DFT results

a learned potential, at 300 K with vibrations, on a structure that the potential relaxed and DFT didn't gives BiDy₂PbPd₃ (R3m) a V(300 K) from an ML potential including phonons of 21.82 A^3/atom.
PBE+D3(BJ) predicts that a sheet of BiSb5Te9 (Cm) (2 layers) has a cleavage energy of 0.46 J m⁻².
EAM (force field) gives Al₅Mo (P6₃22) an elastic stiffness constant C44 of 13.23 GPa.
r²SCAN predicts that AlO₄Re (P2/c) has an elastic shear modulus of 153.1 GPa and a Young's modulus (Y) of 384 GPa.
GGA-PBE gives strontium monosilicide (Cmcm) a mean density of states in a window of roughly ±0.2 eV centred on EF of 0.378 states/eV per atom.
In experiments on MnS2 (hauerite, Pa-3), the density is 3.46 g/cm³ (specific gravity). GGA-PBE predicts that manganese disulphide (P2₁/m) has a density ρ of 3.07 g/cm^3, an E_coh per atom of 3.92 eV/atom and a N(EF) of 0.19 per eV per atom.
r²SCAN gives AlCu (P2/m) (using the AgAl cell parameters) a ⟨dNN⟩ of 2.738 Å and a ⟨dNN⟩ (Cu site, 12-fold coordination) of 2.850 Å.
r2SCAN+rVV10 gives Eu2HfO4 (I4/mmm) a V/N of 14.8 A^3/atom.
r²SCAN gives Li2CaSnS4 (I-42m) a V/N of 21.5 A^3/atom.
r²SCAN gives CuKTe (P6̄m2) a calculated band gap of 0.94 eV.
r2SCAN+rVV10 predicts that Br₆Ca₂Th (P3m1) has a density ρ of 4.65 g/cm^3, an energy above the lowest-energy combination of other phases of 33 meV atom⁻¹ and an E_coh per atom of 4.24 eV/atom.
GGA-PBE gives Na3ZrF8 (Cmcm) a calculated band gap of 0.00 eV.